DFT results

crystal	space group	system	functional	remark	result
ScBr2	P63/mmc	-	r2SCAN+D4	-	energy barrier for interlayer sliding 0.79 meV/Å^2; energy barrier for interlayer sliding at the more resistant gap if two exist 0.79 meV/Å^2
LaTiSn3	P63/mmc	119Sn Mössbauer spectrum	DFT-r2SCAN	-	chemical isomer shift of tin relative to SnO2 or CaSnO3 1.99 mm/s; electric quadrupole splitting at the tin nucleus -0.53 mm/s; EFG tensor eigenvalue Vzz for Sn 5.61 ×10²¹ V/m²; Sn quadrupolar asymmetry parameter ηQ 0.91
CsHgTlCl6	P312	-	mBJ	doubtful	harmonic mean of the directional hole effective masses 6.401 m0
ZrVAl(001) surface	Imma	top layer 2 V, then Zr	DFT-r2SCAN	-	E_vac − EF 3.85 eV
HfSi(110)/SiC(110) (F-43m) interface	-	-	r2SCAN+rVV10	-	shortest interatomic distance across the interface 1.92 Å; interface dipole Δ -0.86 eV
defect chalcopyrite MnGa2Se4	-	(001)-plane biaxial strain: -3.6%	DFT-r2SCAN	-	lowest optical phonon frequency at Γ (imaginary shown as negative) 73.43 1/cm
a-W62Zr21N17 (at.%)	-	-	DFT-r2SCAN	a learned potential made the glass; some cells are partly ordered; this method failed its lab check	total thermal conductivity (300 K) 4.47 W/mK; electronic thermal conductivity κe at T = 300 K 3.96 W/mK; κ_lat at T = 300 K 0.51 W/mK
BaPtCl4	I-4m2	-	r2SCAN+rVV10	-	electron DOS effective mass 2.3 m0; conduction band effective density of states Nc at 300 K 8.7e+19 cm⁻³; energy separation to the next conduction band 3.12 eV; hole mass 8.1 m0; hole density-of-states effective mass 14 m0; valence band effective density of states Nv at 300 K 1.3e+21 cm⁻³
Ti3TaNb(110) surface	C2/m	6.4 Å thick film	DFT-r2SCAN	-	surface energy γ 2.23 J/m²
DyNiP	P63/mmc	(0001) surface, ending in half a plane of Dy over P	DFT-r2SCAN	-	out-of-plane displacement of outer dysprosium atoms (positive away from the slab centre) -0.33 Å
K2NiO2	I4/mmm	-	r2SCAN+U	-	magnetic moment per atom 0.00 μB/atom
Cd3Hg2Se5	R3m	-0.5% biaxial strain in the (10-10) plane	DFT-HSE06	-	calculated smallest direct gap 0.666 eV
Ce4Mn4SiGe3	I4mm	under 10 GPa	MACE-MPA-0 (machine-learned potential)	without LO-TO splitting	ω_max(Γ) 363 1/cm
RuCuP	F-43m	-	WC	-	density of states within about 0.2 eV of the Fermi energy 0.496 states/eV per atom; mean carrier speed at the Fermi energy 6.084 10⁵ m/s
Cr3GeN(100) surface	P-421m	top layer Cr, then CrGeN	DFT-r2SCAN	-	out-of-plane displacement of outer chromium atoms (positive away from the slab centre) -0.21 Å
a-C43Si36H21 (mass density 2.476 g cm⁻³)	-	-	r2SCAN+rVV10	a learned potential made the glass	isochoric specific heat capacity from harmonic phonons at 500 K 1.15 J/g·K; isochoric specific heat capacity from harmonic phonons at 600 K 1.24 J/g·K